First-principles data

crystal  space group  functional  result
Na3Li3Cr2F12 garnet  -  r2SCAN+U  magnitude of the Li quadrupole coupling constant 0.019 MHz; max. NQR freq. (Li) 0.010 MHz; Vzz(Cr) -0.73 ×10²¹ V/m²; chromium electric field gradient (EFG) asymmetry parameter 0.00; magnitude of the Cr quadrupole coupling constant 2.65 MHz; max. NQR freq. (Cr) 1.33 MHz
trigonal ordered Zr0.5Ti1.5C  P-3m1  r2SCAN meta-GGA  magnitude of the Ti quadrupole coupling constant 10.5 MHz; max. NQR freq. (Ti) 2.19 MHz
hexagonal strontium indium nitride Sr3InN3  P63/m  r2SCAN meta-GGA  magnitude of the In quadrupole coupling constant 572 MHz; max. NQR freq. (In) 95.4 MHz; Vzz(N) 4.75 ×10²¹ V/m²; nitrogen electric field gradient (EFG) asymmetry parameter 0.29; magnitude of the N quadrupole coupling constant 2.35 MHz; max. NQR freq. (N) 1.93 MHz
hexagonal intermetallic Y3Mg3Pd2Cu  P-62m  r2SCAN meta-GGA  magnitude of the Cu quadrupole coupling constant 2.28 MHz; max. NQR freq. (Cu) 1.14 MHz
tetragonal Ba1 Na3 O8  I4/mmm  r2SCAN meta-GGA  magnitude of the O quadrupole coupling constant 15.3 MHz; max. NQR freq. (O) 4.56 MHz
SrMgPdSn2  P4/nmm  r2SCAN meta-GGA  magnitude of the Mg quadrupole coupling constant 2.11 MHz; max. NQR freq. (Mg) 0.633 MHz; Vzz(Pd) -2.91 ×10²¹ V/m²; palladium electric field gradient (EFG) asymmetry parameter 0.00; magnitude of the Pd quadrupole coupling constant 46.4 MHz; max. NQR freq. (Pd) 13.9 MHz
trigonal Co1 I1 O6 Ra1  P312  r2SCAN meta-GGA  magnitude of the O quadrupole coupling constant 7.85 MHz; max. NQR freq. (O) 2.15 MHz
monoclinic calcium nickel niobium oxide Ca2NiNb2O8  C2/c  r2SCAN+U  magnitude of the Ni quadrupole coupling constant 8.46 MHz; max. NQR freq. (Ni) 4.23 MHz; Vzz(Nb) 3.74 ×10²¹ V/m²; niobium electric field gradient (EFG) asymmetry parameter 0.69; magnitude of the Nb quadrupole coupling constant 28.9 MHz; max. NQR freq. (Nb) 4.63 MHz